PBEsol on HSE06 bands + SOC run on zinc-blende GaN (F-43m), holes finished: DOS effective mass including valley degeneracy at 300 K = 2.4 m₀, band-edge effective density of states at T = 300 K = 9.6 ×10¹⁹ per cm³, calculated Seebeck coefficient S at 300 K and 1 × 10¹⁸ cm⁻³ = 580 uV/K, calculated maximum power factor S²σ at T = 300 K = 55 μW/(cm K²), ε_∞ = 5.20, static dielectric constant ε_0 = 9.8